DFT results

At the r2SCAN with spin–orbit coupling level, Ba3Mo2O6N2 (space group R-3m) shows a valence spin splitting of 0.00 meV, a valence spin splitting coefficient α of 0.00 eV Å, a conduction spin splitting of 0.00 meV and a conduction spin splitting coefficient α of 0.00 eV Å.
According to HSE06, CaSi₂P₂O₂ (space group Fdd2) has a theoretical band gap of 2.91 eV.
According to r2SCAN, VCo₅Ni₆ (space group Immm) has a magnetisation of 1.03 T and a spin polarisation at Fermi level of -46 %.
At the r2SCAN level, Zn₅In (space group P4/mmm) shows a plasma frequency of 9.86 eV, a rms Fermi velocity of 14.7 ×10⁵ m/s, a resistivity times mean free path of 7.85 ×10⁻¹⁶ Ω m², a lowest plasma frequency of 9.25 eV, a highest plasma frequency of 10.15 eV and a resistivity times mean free path along best axis of 7.59 ×10⁻¹⁶ Ω m².
According to r2SCAN+DMFT at 600 K with a fixed double counting, CrMn₄B₃ (space group I4/mcm) (double counting: fixed, bands: r2scan, kelvin: 600) has a magnetic ions' share of the states at the poorer edge of the gap by DMFT, taken as 0 if there is no gap or a wide band sets it of 0.00 %.
According to LDA, InAl₃P₂Sb₂ (space group Cm) (shear strain of +2.25% between the [010] and [001] directions) has a lowest optical phonon at the zone centre (negative if imaginary) of 44.67 cm⁻¹.
According to r2SCAN, MnNiRhSn (space group I-4m2) has an electrons per atom (filled shells, Sn 5s) of 1.4, a band centre from the Fermi level (filled shells, Sn 5s) of -8.85 eV, an electrons per atom (filled shells, Sn 5p) of 3.1 and a band centre from the Fermi level (filled shells, Sn 5p) of -4.32 eV.
According to HSE06 with spin–orbit coupling, holes in Ca3InP3 (space group Pnma) has a Seebeck coefficient at 900 K (doping 1e+18 per cm³) of 633 μV/K, a Seebeck coefficient at 900 K (doping 1e+19 per cm³) of 435 μV/K, a Seebeck coefficient at 900 K (doping 1e+20 per cm³) of 244 μV/K and a Seebeck coefficient at 900 K (doping 1e+21 per cm³) of 95 μV/K.
According to HSE06, MnNbO₃F (space group P2₁/m) has a sizes of the largest moments within atomic spheres (Mn) of 4.13 μB.
According to r2SCAN, KAg3Mg4F12 (space group Im-3) has a shear modulus of 42.0 GPa, a Young's modulus of 109 GPa, a Poisson ratio of 0.30, a density of 4.73 g/cm³, a hydrostatic bulk modulus of 90.7 GPa and a universal anisotropy index of 0.00.
According to HSEsol, Cs7BaHg4Ge4Te16 (space group C2) has a density of 6.04 g/cm³ and an energy above competing phases of 40 meV/atom.
At the r2SCAN level, LiV₇As₈ (space group C2/m) shows a density of 6.08 g/cm³, a cohesive energy of 4.19 eV/atom and a states at Fermi level of 0.372 per eV per atom.
According to r2SCAN+rVV10, Cs2CuNbSe4 (space group Fddd) has a highest phonon frequency of 337 cm-1, a highest longitudinal phonon frequency at gamma of 337 cm-1, a mean phonon frequency of 127 cm-1, a Debye temperature of the mean phonon frequency of 243 K, a widest phonon gap of 71 cm-1 and a zero point energy of 23.5 meV/atom.
According to r2SCAN+rVV10, the trigonal Sb₂Te(0001)/rhombohedral Bi₂Se₃(0001) interface (remark: this method failed a lab check: work of separation) has a work of separation of 0.39 J/m².
At the r2SCAN level, MnIrS₃ (space group R-3) (absolute temperature 600 K) (remark: metallic, and in good metals electrons carry most of the heat; the lattice part leaves out scattering by electrons, so may be too high) shows a lattice thermal conductivity within one 100 nm grain (a) of 2.5 W/(m K), a lattice thermal conductivity within one 100 nm grain (b) of 2.5 W/(m K) and a lattice thermal conductivity within one 100 nm grain (c) of 1.5 W/(m K).
According to r2SCAN, La₂RhGe₃ (space group P6/mmm) has a shear modulus of 51.9 GPa, a Young's modulus of 130 GPa, a Poisson ratio of 0.25, a density of 7.24 g/cm³, a hydrostatic bulk modulus of 85.9 GPa and a universal anisotropy index of 0.19.